Rb$_2$InScS$_4$ (P2/m, monoclinic), with the lattice vectors of Rb$_2$YScS$_4$; DFT-PBEsol; lowest zone-center optical phonon frequency (negative if imaginary) 58.88 cm-1; average high-frequency dielectric constant 5.929; directionally averaged long-wavelength refractive index 2.435
elpasolite Cs$_2$AgBiCl$_6$; r2SCAN+rVV10; calculated band-gap energy 2.13 eV; vs observed: band gap = 2.77 eV (elpasolite (double perovskite), powder, indirect)
Cu2S3 (R-3m); r2SCAN+D3(BJ); density of electronic states g(E) within roughly 0.2 eV on either side of the Fermi level 0.580 states/eV per atom
Cr$_2$Mn$_3$Al (P4/mmm, tetragonal), (001)-plane biaxial strain: -1.5%; hybrid DFT (HSE06); lowest zone-center optical phonon frequency (negative if imaginary) 165.3 cm-1
Ta$_2$NbRh$_9$ (P4/mmm, tetragonal); DFT (r2SCAN); first-neighbor distance r(Nb–Rh) 2.73 Å; NN Rh–Rh separation 2.73 Å; first-neighbor distance r(Ta–Rh) 2.73 Å
Y$_3$Ga$_5$S$_{12}$ (Ia-3d, cubic); DFT (r2SCAN); calculated smallest valence-to-conduction band separation at the same k-point 1.78 eV
La$_3$AsO$_3$ (C2/m, monoclinic); DFT (r2SCAN); effective mass of electrons 1.40 mₑ
TiTe$_5$ (Cmcm, orthorhombic); vdW-DF3-opt2; E$_f$ -0.35 eV per atom
TaO$_2$Br (Cmcm, orthorhombic); hybrid DFT (HSE06); calculated smallest valence-to-conduction band separation at the same k-point 2.84 eV; calculated band gap in the presence of spin-orbit coupling 2.75 eV; calculated lowest direct energy gap with spin–orbit effects 2.75 eV
LaRh$_2$Al$_5$ (Immm, orthorhombic); DFT (r2SCAN) (remark: metallic, and in good metals electrons carry most of the heat); Pugh ratio (K/G) 2.11; longitudinal sound velocity 5.41 km/s; transverse speed of sound 2.92 km/s; v$_m$ 3.26 km/s; characteristic Debye temperature Θ 368 K; minimum lattice thermal conductivity κ$_{min}$ 0.90 W/mK
ZrCoSi$_2$ (Immm, orthorhombic); DFT (r2SCAN); partial DOS of Zr 4d states at E$_F$ per eV and Zr atom 0.41; partial DOS of Co 3d states at E$_F$ per eV and Co atom 0.46; partial DOS of Si 3p states at E$_F$ per eV and Si atom 0.10
Mg$_2$RhIr (Fm-3m, cubic); DFT (r2SCAN); small-sphere absorption in water over the 400–700 nm range 28 μm²/μm³; small-sphere absorption in water over the 700–1350 nm range 3.8 μm²/μm³